Calculated properties

CsVP2S7 (C2, #5)
functional: TM
remark: other calculations of this phase find no net moment
total magnetic moment per formula unit: 2.00 μB